Calculated properties

Formula; Space group; System; Theory; Remark; Result
orthorhombic CsTbZnSe3; Cmcm; zinc vacancy defect; HSE06; 4f levels left out; "trap level E_t − E_v (2+/0) 0.33 eV; trap depth E_c − E_t (2+/0) 2.65 eV; trap level E_t − E_v (0/2−) 0.98 eV; trap depth E_c − E_t (0/2−) 2.01 eV"
C9H10N2O5; P-1; -; r2SCAN+rVV10; -; "average Bader volume of C 8.1 Å³; average Bader volume of H 4.3 Å³; average Bader volume of O 16.6 Å³; average Bader volume of N 15.1 Å³"
monoclinic GeAsSe; C2/m; -; r2SCAN and r2SCAN+rVV10; -; static dielectric constant κ 12.1
tetragonal MoRu4Ga3; I4/mmm; -; r2SCAN+DMFT at 600 K with a fixed double counting, paramagnetic; -; "calculated paramagnetic-phase band gap from dynamical mean-field theory 0.0 eV; m*/m_DFT from DMFT 1.13; DMFT electronic specific heat coefficient per formula unit 5.2 mJ/(mol K²); instantaneous local moment from dynamical mean-field theory 1.654 μB; long-time μ_loc (DMFT) 0.04 μB"